First-principles data

Within r2SCAN+rVV10, orthorhombic BiBaK in Pnma is found to have a density of 5.07 g/cc, a formation energy ΔEcp relative to the most competing phases of 46 meV/atom and a cohesive energy of 2.79 eV atom⁻¹.
triclinic Ba7B16O31 in P1 was studied in r2SCAN, where its density equals 3.61 g/cc and its cohesive energy equals 6.58 eV atom⁻¹.
Within r2SCAN, rhombohedral calcium titanate in R-3c is found to have a density of 4.03 g/cc, a formation energy ΔEcp relative to the most competing phases of 14 meV/atom and a cohesive energy of 6.48 eV atom⁻¹. Experiment gives CaTiO3 (orthorhombic, Pnma) a density of 4.1 g/cm³.
Within r2SCAN, monoclinic AgTe3 in P2_1/c is found to have a density of 5.99 g/cc, a formation energy ΔEcp relative to the most competing phases of 81 meV/atom and a cohesive energy of 2.37 eV atom⁻¹.
ThIn3 in Pm-3m was studied in r2SCAN, where its density equals 9.08 g/cc, its formation energy ΔEcp relative to the most competing phases equals -116 meV/atom, its cohesive energy equals 3.74 eV atom⁻¹ and its N(EF) equals 0.57 per eV per atom. In experiments on it, the density is 9.25 g/cm³ (L12, 298 K, X-ray powder diffraction).
Mg2ZnP2 in P-3m1 was studied in r2SCAN, where its density equals 3.20 g/cc, its formation energy ΔEcp relative to the most competing phases equals 17 meV/atom and its cohesive energy equals 2.97 eV atom⁻¹.
Within r2SCAN, RuSi3As3 in Cm is found to have a density of 5.26 g/cc, a formation energy ΔEcp relative to the most competing phases of 131 meV/atom, a cohesive energy of 4.30 eV atom⁻¹ and a N(EF) of 0.60 per eV per atom.
Within PBE, cubic Cu2ScY in Fm-3m is found to have a density of 5.63 g/cc, a formation energy ΔEcp relative to the most competing phases of 30 meV/atom, a cohesive energy of 4.09 eV atom⁻¹ and a N(EF) of 0.61 per eV per atom.
Within r2SCAN+U, Ca2Mn5O8 in I4/mmm is found to have a density of 4.40 g/cc.
cubic ordered BaHf0.5Ti0.5O3 in Fm-3m was studied in r2SCAN, where its density equals 7.29 g/cc, its formation energy ΔEcp relative to the most competing phases equals 5 meV/atom and its cohesive energy equals 6.74 eV atom⁻¹.
Within r2SCAN, tetragonal Pd2KP2 in I4/mmm (non-spin-polarized) is found to have a density of 4.87 g/cc, a cohesive energy of 3.67 eV atom⁻¹ and a N(EF) of 0.43 per eV per atom.
trigonal GeSb4Te4 in P-3m1 was studied in vdW-DF3-opt2, where its density equals 6.39 g/cc, its formation energy ΔEcp relative to the most competing phases equals 7 meV/atom and its N(EF) equals 0.03 per eV per atom. Measurements on GeSb4Te4 (trigonal) find a density of 6.507 g/cm³ (calculated from X-ray cell).